Simulation summary

- Sr3MoO6 [C2/m]: r2SCAN meta-GGA single-crystal elastic constant C11 203 GPa, single-crystal elastic constant C12 48.5 GPa, single-crystal elastic constant C13 82.3 GPa, single-crystal elastic constant C22 177 GPa, single-crystal elastic constant C23 98.9 GPa, single-crystal elastic constant C33 190 GPa
- GeVO$_4$ [I4$_1$/amd, no. 141]: r2SCAN meta-GGA cell volume per atom 10.3 A^3/atom
- MnFe$_3$Rh$_4$ [P4/mmm, no. 123]: r2SCAN meta-GGA resistivity × MFP, worst axis 17.3 ×10⁻¹⁶ Ω m², spin polarization of the current 72 %
- CuP2Se [Pbca], P vacancy, site 8c at 0.2 0.52 1.0: HSE06 hybrid DFT (−/2−) charge transition level above the VBM 1.11 eV, (−/2−) charge transition level below the CBM 0.35 eV
- GaAs with an amorphous La$_{0.6}$Al$_{0.4}$O$_{1.5}$ overlayer: r2SCAN with hybrid band edges (remark: a learned potential made the glass; this method failed its lab check) conduction band offset (CBO, La$_{0.6}$Al$_{0.4}$O$_{1.5}$ relative to GaAs) 2.016 eV, valence band offset (VBO, hole barrier) 2.72 eV
- Ti$_3$TcRh$_2$ [P4/mmm, no. 123]: r2SCAN meta-GGA V$_{zz}$ at the Tc nucleus 6.98 ×10²¹ V/m², η$_Q$(Tc) 0.00, magnitude of C$_Q$(Tc) 21.8 MHz, Tc NQR frequency ν$_{NQR}$ (highest line) 3.63 MHz, V$_{zz}$ at the Rh nucleus -4.94 ×10²¹ V/m², η$_Q$(Rh) 0.00
- Zr$_2$TiAg$_2$ [Cmmm, no. 65]: r2SCAN meta-GGA ΔH$_f$ 0.01 eV atom⁻¹
- Ta$_3$Ga [I-4, no. 82]: r2SCAN meta-GGA computed E$_{gap}$ 0.00 eV
- MnRh$_5$B$_2$ [Immm, no. 71]: r2SCAN meta-GGA mean Bader atomic volume of manganese 11.4 Å³, mean Bader atomic volume of rhodium 14.9 Å³, mean Bader atomic volume of boron 6.2 Å³
- GeSi [P-3m1], at 300 K: r2SCAN meta-GGA lattice thermal conductivity along the a axis 73 W/(m·K), κ$_L$,b 73 W/(m·K), lattice thermal conductivity along [001] 52 W/(m·K)
- Cu(001) deposited on β-silicon nitride-structured Si$_3$N$_4$(0001): r2SCAN+rVV10 (remark: this method failed its lab check) ideal work of separation (W$_{sep}$) 1.43 J/m^2, work of adhesion (capped at twice the metal surface energy) 1.43 J/m^2, contact angle 107 degrees
- amorphous Be0.6Hf0.4O1.4 on Ge: dielectric-dependent PBE0 (remark: a learned potential made the glass; this method failed its lab check) computed insulator band gap 6.952 eV
- RuRh2In3 [I4/mmm], +2.25% biaxial strain in the (001) plane: r2SCAN meta-GGA length of lattice vector a 4.634 Å, c-axis length 18.84 Å, ρ 10.70 g/cc, avg. NN distance r$_{NN}$ 2.792 Å, shortest Rh–neighbor distance in the first coordination shell 2.789 Å, maximum first-shell bond length around rhodium 2.806 Å
- C3H9N9O [P21]: r2SCAN+rVV10 d$_{NN}$(H–N) 1.01 Å, d$_{NN}$(C–O) 1.24 Å, d$_{NN}$(N–N) 1.30 Å, d$_{NN}$(C–N) 1.32 Å
- (H$_3$O)F [Pnma, no. 62]: r2SCAN+rVV10 distance to the convex hull 0.0 meV/atom, cohesive energy 3.51 eV atom⁻¹, ρ 1.74 g/cc
- C$_{10}$H$_{16}$N$_2$O$_7$ [P1, no. 1], Va$_{H}$ center, on the 1a site, fractional coordinates 0.67, 0.71, 0.48: r2SCAN+rVV10 with HSE06 band edges (remark: further charges may be stable) zero-phonon transition energy for electron capture by the q = +1 defect 2.62 eV, classical barrier for electron capture by multiphonon emission at a center of charge +1 0.02 eV
- V$_2$Fe$_3$Al$_3$ [Immm, no. 71]: r2SCAN + spin-orbit coupling V orbital magnetic moment (spin quantization axis along a) -0.010 μ_B
- Zn$_3$CdIn$_2$P$_2$N$_8$ [P1, no. 1]: HSE06 hybrid DFT lowest q = 0 optical phonon frequency ν$_{opt}$ (minus sign if imaginary) 102.0 cm-1
- Ca$_4$PAsO [I4mm, no. 107]: rSCAN (remark: doubtful: it includes the strain energy of another functional's geometry) ΔH$_f$ -1.91 eV atom⁻¹
- NiRh$_8$ [I4/mmm, no. 139], (301) facet: RPBE adsorption energy of atomic nitrogen at the GGA-RPBE level -0.31 eV, adsorption energy of atomic oxygen at the GGA-RPBE level 0.34 eV, difference in energy of adsorption (N minus O) at the GGA-RPBE level -0.65 eV
- Na$_5$H$_3$F$_2$ [C2/m, no. 12]: HSE06+BSE lowest direct exciton binding energy 1.285 eV, photon energy of the first optically allowed exciton resonance 4.715 eV, real part of the complex refractive index at 589 nm with excitonic effects 1.780
- α-KYbW$_2$O$_8$: r2SCAN meta-GGA m*$_{DOS}$ (electrons) 15 m0, N$_c$ at room temperature 1.5e+21 cm^-3, CB1–CB2 separation within the CBM spin channel 0.00 eV, separation between the spin-up and spin-down conduction band minima 2.84 eV, hole mass 7.8 m0, valence band DOS mass 5.1 m0
- CaIn$_2$SnBr$_6$ [R3, no. 146]: r2SCAN+rVV10 shifted to the HSE06 gap ordinary refractive index at 589 nm 2.24, index of refraction along c at a wavelength of 589 nm 2.19
- Hf$_2$Ta$_4$C$_3$P$_3$ [C2/c, no. 15]: r2SCAN meta-GGA number of electrons in occupied 5d states per Hf atom 3.1, number of electrons in occupied 5d states per Ta atom 3.9, Ta 5d-band center vs. E$_F$ (occupied states) -4.10 eV, number of electrons in occupied 2p states per C atom 3.3, C 2p-band center vs. E$_F$ (occupied states) -4.79 eV, number of electrons in occupied 3p states per P atom 3.7
- Sc$_2$Co$_3$Rh [P6$_3$/mmc, no. 194]: r2SCAN meta-GGA interband contribution to ε$_2$ at 0.5 eV 87, interband contribution to ε$_2$ at 0.75 eV 54, interband contribution to ε$_2$ at 1 eV 37, interband contribution to ε$_2$ at 1.25 eV 36, interband contribution to ε$_2$ at 1.5 eV 29, interband contribution to ε$_2$ at 2 eV 24
- Cd2Zn4S2TeSe3 [Cm], -2% uniaxial strain along [001]: HSE06 hybrid DFT cell volume per atom 24.6 A^3/atom
- Tl2ZnCl2F2 [C2/m]: r2SCAN+rVV10 average electron effective mass 0.43 m0
- Zr$_5$InPb$_3$ [P6$_3$/mcm, no. 193]: r2SCAN+SOC DOS within ~0.4 eV of E$_F$ 0.649 states/eV per atom
- monolayer WSi2N4 on Al(111): r2SCAN+rVV10 work of separation without relaxation 0.323 J/m^2, interlayer distance 3.53 Å, WF of the contact 4.13 eV, sheet-induced vacuum level shift -0.473 eV
- Na$_2$PbF$_6$ [P4$_2$/mnm, no. 136]: HSE06 hybrid DFT computed E$_{gap}$ 5.68 eV
- ScPdGe [P-62m, no. 189], single antimony impurity atom: r2SCAN meta-GGA (remark: it replaces Ge; with a chemical potential of -1.11 eV for the replaced atom) ΔH$_{sol}$ (elemental solute reference) -1.00 eV
- POFCl$_2$ [P2$_1$/c, no. 14], at 6 gigapascals: rVV10 lowest q = 0 optical phonon frequency ν$_{opt}$ (minus sign if imaginary) 65.22 cm-1